Calculated properties

At the PBEsol level, D022 TaAl3 (I4/mmm) shows a cell volume V (Z = 2) of 124.8 Å³.
At the PET-OMat-S (machine-learned potential) level, Mn2Fe2N (Cmmm) shows a cell volume V of 103.4 Å³, a number of atoms in the cell of 10 and a volume per atom of 10.34 Å³.
At the r²SCAN+U level, Cr2GeO5 (C2/c) shows a cell volume V (32 atoms) of 315.2 Å³.
At the r2SCAN level, LiFeF4 (R-3) shows a cell volume V (hexagonal axes, Z = 9) of 585.4 Å³.